First-principles data

| Compound | Space group | Method | Result |
|---|---|---|---|
| Ru3CoNiAl5 | P4mm | DFT-PBEsol | volume of the unit cell 125.7 Å³; number of atoms in the cell 10 |
| Pb₂ZnO₂Cl₂ | C2/m, No. 12 | r2SCAN+rVV10 | volume of the unit cell (14 atoms) 276.3 Å³ |
| CsTi₆O₆N₃ | P3̄1m, No. 162 | DFT-r2SCAN | volume of the unit cell (Z = 1) 221.6 Å³ |
| LaLuO3 | Pnma | SevenNet-0 (machine-learned potential) | volume of the unit cell 294.2 Å³; number of atoms in the cell 20 |
| Hf3TiCN3 | Amm2 | DFT-HSE06 | volume of the unit cell 180.8 Å³; number of formula units Z 2 |
| PICl₆ | P4̄2₁m, No. 113 | r2SCAN+D4 | volume of the unit cell 493.8 Å³; number of formula units Z 2 |
| HgZn7Ge8Te8O48 | P312 | PBE0 | volume of the unit cell 793.4 Å³; number of formula units Z 1 |
| YInOS₂ | P4/nmm, No. 129 | DFT-r2SCAN | volume of the unit cell (10 atoms) 192.9 Å³; volume per atom 19.29 Å³ |
| Rb₂CuVS₄ | Fddd, No. 70 | AM05 | volume of the unit cell (Z = 8) 1732 Å³ |
| HfW₂N | Cmmm, No. 65 | PET-OMat-S (machine-learned potential) | volume of the unit cell 117.9 Å³; number of formula units Z 2 |
| Zr2Sn3S10 | P-3m1 | vdW-DF3-opt1 | volume of the unit cell 335.9 Å³; number of formula units Z 1; volume per atom 22.39 Å³ |
| Sc₂CuInO₅ | P3m1, No. 156 | LDA+U | volume of the unit cell 103.8 Å³; number of formula units Z 1; volume per atom 11.54 Å³ |
| HfTaO₄ | R3̄m, No. 166 | DFT-PBE | volume of the unit cell (hexagonal axes, 18 atoms) 192.3 Å³ |
| Mg4ZnSe5 | I4/m | DFT-PBE | volume of the unit cell 411.7 Å³; number of formula units Z 2; volume per atom 20.59 Å³ |
| K₂CuSbCl₆ | Fm3̄m, No. 225 | DFT-PBEsol | volume of the unit cell 1041 Å³; number of formula units Z 4; volume per atom 26.01 Å³ |
| Co3Ni4Cu | P4mm | PET-OMat-S (machine-learned potential) | volume of the unit cell (Z = 1) 87.34 Å³; volume per atom 10.92 Å³ |